Calculated properties

Q: What does PBEsol, quasi-harmonic to first order give for AcPdSn (Pnma)?
A: The mean linear thermal expansivity at 300 K calculated with the PBEsol functional is 14.5 ppm/K, the mean linear CTE (300–1000 K, PBEsol) is 14.7 ppm/K, the PBEsol Grüneisen parameter γ at 300 K is 2.02 and the isochoric thermal pressure coefficient at 300 K calculated with the PBEsol functional is 3.31 MPa/K.

Task: estimate the PBEsol, quasi-harmonic to first order result for Au$_2$LuSi$_2$ (I4/mmm).
Answer: mean linear thermal expansivity at 300 K calculated with the PBEsol functional 14.8 ppm/K, mean linear CTE (300–1000 K, PBEsol) 15.4 ppm/K and PBEsol Grüneisen parameter γ at 300 K 2.58

Q: What does PBEsol, quasi-harmonic to first order give for Cd$_{12}$Hg$_2$La$_2$Zn$_3$ (R$\bar{3}$m)?
A: The mean linear thermal expansivity at 300 K calculated with the PBEsol functional is 22.5 ppm/K, the PBEsol Grüneisen parameter γ at 300 K is 2.40 and the isochoric thermal pressure coefficient at 300 K calculated with the PBEsol functional is 4.68 MPa/K.

Experiment gives Al (Fm-3m) a linear thermal expansion coefficient of 23.8 10⁻⁶/K (fcc, 273 to 373 K) and a Grüneisen parameter of 2.17 (fcc).
Q: What does PBEsol, quasi-harmonic to first order give for fcc aluminum?
A: The mean linear thermal expansivity at 300 K calculated with the PBEsol functional is 20.4 ppm/K and the PBEsol Grüneisen parameter γ at 300 K is 2.06.

Task: estimate the PBEsol, quasi-harmonic to first order result for B$_2$SnZr$_2$ (R$\bar{3}$m).
Answer: mean linear thermal expansivity at 300 K calculated with the PBEsol functional 7.2 ppm/K, mean linear CTE (300–1000 K, PBEsol) 8.4 ppm/K, PBEsol Grüneisen parameter γ at 300 K 1.47 and isochoric thermal pressure coefficient at 300 K calculated with the PBEsol functional 3.24 MPa/K

Q: What does PBEsol, quasi-harmonic to first order give for TaSbAs (C2/m)?
A: The mean linear thermal expansivity at 300 K calculated with the PBEsol functional is 7.5 ppm/K, the mean linear CTE (300–1000 K, PBEsol) is 7.8 ppm/K and the PBEsol Grüneisen parameter γ at 300 K is 1.38.

Q: What does PBEsol, quasi-harmonic to first order give for Nb$_2$Sb$_3$Sn (Fmm2)?
A: The mean linear thermal expansivity at 300 K calculated with the PBEsol functional is 9.5 ppm/K, the mean linear CTE (300–1000 K, PBEsol) is 10.0 ppm/K, the PBEsol Grüneisen parameter γ at 300 K is 1.80 and the isochoric thermal pressure coefficient at 300 K calculated with the PBEsol functional is 3.36 MPa/K.